DFT results

Task: estimate the r²SCAN+U result for FeSrF<sub>4</sub> in I4/mcm.
Answer: EFG tensor eigenvalue V<sub>zz</sub> for F 4.63 ×10²¹ V/m² and F quadrupolar asymmetry parameter η<sub>Q</sub> 0.49

Task: estimate the DFT-r2SCAN result for L12 InZr<sub>3</sub>.
Answer: EFG tensor eigenvalue V<sub>zz</sub> for Zr -1.96 ×10²¹ V/m², Zr quadrupolar asymmetry parameter η<sub>Q</sub> 0.00, Zr quadrupolar coupling constant C<sub>Q</sub> (absolute value) 8.32 MHz, maximum zirconium nuclear quadrupole resonance (NQR) frequency 2.50 MHz and EFG tensor eigenvalue V<sub>zz</sub> for In 0.00 ×10²¹ V/m²

Q: What does DFT-r2SCAN give for Al<sub>2</sub>Cd<sub>3</sub>Si<sub>3</sub>O<sub>12</sub> garnet?
A: The EFG tensor eigenvalue V<sub>zz</sub> for Si is -1.23 ×10²¹ V/m², the Si quadrupolar asymmetry parameter η<sub>Q</sub> is 0.00, the EFG tensor eigenvalue V<sub>zz</sub> for O is 6.17 ×10²¹ V/m², the O quadrupolar asymmetry parameter η<sub>Q</sub> is 0.21, the O quadrupolar coupling constant C<sub>Q</sub> (absolute value) is 3.82 MHz and the maximum oxygen nuclear quadrupole resonance (NQR) frequency is 1.13 MHz.

Q: What does DFT-r2SCAN give for Ba2Ir2In3Sn in Cm?
A: The EFG tensor eigenvalue V<sub>zz</sub> for Sn is 11.8 ×10²¹ V/m² and the Sn quadrupolar asymmetry parameter η<sub>Q</sub> is 0.38.

Task: estimate the DFT-r2SCAN result for Be<sub>2</sub>Ta<sub>3</sub>B<sub>4</sub> in C2/m.
Answer: EFG tensor eigenvalue V<sub>zz</sub> for Be -0.03 ×10²¹ V/m²

Q: What does DFT-r2SCAN give for ThLa<sub>3</sub>N<sub>4</sub> in Cmmm?
A: The EFG tensor eigenvalue V<sub>zz</sub> for Th is 11.7 ×10²¹ V/m², the Th quadrupolar asymmetry parameter η<sub>Q</sub> is 0.11, the Th quadrupolar coupling constant C<sub>Q</sub> (absolute value) is 883 MHz and the maximum thorium nuclear quadrupole resonance (NQR) frequency is 264 MHz.

Q: What does DFT-r2SCAN give for V3GaCN in P-3m1?
A: The EFG tensor eigenvalue V<sub>zz</sub> for N is 0.13 ×10²¹ V/m², the N quadrupolar asymmetry parameter η<sub>Q</sub> is 0.74, the N quadrupolar coupling constant C<sub>Q</sub> (absolute value) is 0.065 MHz and the maximum nitrogen nuclear quadrupole resonance (NQR) frequency is 0.061 MHz.

Task: estimate the r²SCAN+U result for RbFe(SeO4)2 in P321.
Answer: EFG tensor eigenvalue V<sub>zz</sub> for Rb 3.32 ×10²¹ V/m², Rb quadrupolar asymmetry parameter η<sub>Q</sub> 0.00, Rb quadrupolar coupling constant C<sub>Q</sub> (absolute value) 10.7 MHz, maximum rubidium nuclear quadrupole resonance (NQR) frequency 5.35 MHz, EFG tensor eigenvalue V<sub>zz</sub> for Fe -3.05 ×10²¹ V/m² and Fe quadrupolar asymmetry parameter η<sub>Q</sub> 0.00